Simulation summary

r²SCAN run on Cs3W2Si2N8 (space group Pmm2), (011) surface finished: surface energy = 0.90 J m⁻²
HSE06 run on Sr2Au3Ga6 (10-10) surface (space group No. 189), d_slab = 6.8 Å (remark: doubtful: it includes the strain energy of another functional's geometry) finished: surface energy = 0.86 J m⁻²
r²SCAN run on SrErCuS3 (001) surface (space group No. 63), top layer half a layer of SrCuS, then S finished: surface energy = 0.71 J m⁻²
r²SCAN run on WNiPd (013) surface (space group No. 59), non-spin-polarized finished: surface energy = 2.69 J m⁻²